{"compound": "TcPt3O6", "space_group": "Cmmm", "method": "vdW-DF3-opt1", "unit cell volume [Å³]": 226.3, "number of atoms in the cell": 20}
{"compound": "NbW3CN3", "space_group": "P3m1", "method": "PET-OMat-S (machine-learned potential)", "unit cell volume (Z = 1) [Å³]": 85.18, "volume per atom [Å³]": 10.65}
{"compound": "K2Mo4O13", "space_group": "P6", "method": "DFT (r2SCAN)", "cell volume (Z = 3) [Å³]": 835.6}
{"compound": "Th3Tl5", "space_group": "Cmcm", "method": "r2SCAN+rVV10", "unit cell volume (Z = 4) [Å³]": 896.3}
{"compound": "Ti6N", "space_group": "P-31m", "method": "DFT (r2SCAN)", "conventional cell volume [Å³]": 107.7, "number of formula units Z": 1}
{"compound": "NpRu2Ge2", "space_group": "I4/mmm", "method": "DFT-PBEsol", "cell volume V (10 atoms) [Å³]": 171.9, "volume per atom [Å³]": 17.19}
{"compound": "SnGe3", "space_group": "R-3m", "method": "GFN1-xTB (tight binding)", "cell volume (hexagonal axes) [Å³]": 632.3, "number of atoms in the cell": 24, "volume per atom [Å³]": 26.35}
{"compound": "NaLiBe2P2", "space_group": "P-3m1", "method": "DFT (r2SCAN)", "cell volume (6 atoms) [Å³]": 93.07, "volume per atom [Å³]": 15.51}
{"compound": "BaSeBr", "space_group": "Immm", "method": "SevenNet-0 (machine-learned potential)", "unit cell volume [Å³]": 450.1, "number of atoms in the cell": 12}
{"compound": "NbMn2Te6", "space_group": "C2/m", "method": "rVV10", "unit cell volume (Z = 2) [Å³]": 485.5}
{"compound": "WMoN2", "space_group": "Cm", "method": "PET-MAD-S 1.6 (machine-learned potential)", "unit cell volume [Å³]": 323.6, "number of formula units Z": 8, "volume per atom [Å³]": 10.11}
{"compound": "Ag2HgSnS4", "space_group": "I-42m", "method": "PET-MAD-S 1.6 (machine-learned potential)", "cell volume V [Å³]": 396.6, "number of atoms in the cell": 16}